| compound | theory | cell volume [Å³] | number of formula units Z |
|---|---|---|---|
| perovskite MgCNi3 | PBE | 55.72 | 1 |